Simulation summary

When In2GaAlSbAs2P (Cm, no. 8) is calculated with r2SCAN+D3(BJ), the unit cell volume is 416.3 Å³ and the number of atoms in the cell is 16.
We ran DFT (r2SCAN) on K7CaGd2B15O30 (R32, no. 155) and found that its unit cell volume (hexagonal axes, Z = 3) is 2333 Å³ and its volume per atom is 14.14 Å³.
We ran DFT (PBEsol) on BaI2 (Pnma, no. 62) and found that its cell volume (12 atoms) is 484.0 Å³.
We ran DFT (PBEsol) on Cd3HgTe2S2 (Cm, no. 8) and found that its unit cell volume is 470.2 Å³ and its number of formula units Z is 2.
When Na3PO4 (Pnma, no. 62) is calculated with DFT (r2SCAN), the conventional cell volume (Z = 4) is 388.5 Å³ and the volume per atom is 12.14 Å³.
We ran DFT (r2SCAN) on InGaF6 (R-3, no. 148) and found that its unit cell volume (hexagonal axes) is 313.0 Å³ and its number of formula units Z is 3.
We ran MACE-MPA-0 (machine-learned potential) on MnNbO4 (Cmmm, no. 65) (remark: not the ground state) and found that its cell volume (12 atoms) is 142.8 Å³.
When Na3CeSn2S6 (C2/m) is calculated with DFT (r2SCAN), the cell volume V (Z = 2) is 556.3 Å³ and the volume per atom is 23.18 Å³.
We ran SevenNet-l3i5 (machine-learned potential) on CaPt3B2 (P6/mmm, no. 191) and found that its cell volume (6 atoms) is 86.16 Å³ and its volume per atom is 14.36 Å³.
When KIr2Sb2 (I4/mmm) is calculated with r2SCAN+rVV10, the conventional cell volume is 247.1 Å³ and the number of formula units Z is 2.
We ran r2SCAN+U on FePO4·H2O (C2/c) and found that its volume of the conventional unit cell (Z = 4) is 351.0 Å³.
When Ba2Ni3Pd12Ag2 (R-3m) is calculated with DFT (r2SCAN), the volume of the conventional unit cell (hexagonal axes) is 977.5 Å³ and the number of formula units Z is 3.
We ran BEEF-vdW on Ga2BAs2Sb (Imm2) and found that its conventional cell volume (12 atoms) is 265.7 Å³ and its volume per atom is 22.14 Å³.
We ran DFT (r2SCAN) on Zr4AuZn3 (Pmm2, no. 25) and found that its unit cell volume (Z = 1) is 153.5 Å³.
When CoZnGe (P4/nmm, no. 129) is calculated with DFT (r2SCAN), the cell volume V (Z = 2) is 82.20 Å³.
When TlInZrBr6 (R3, no. 146) is calculated with rev-vdW-DF2, the cell volume V (hexagonal axes) is 868.3 Å³ and the number of atoms in the cell is 27.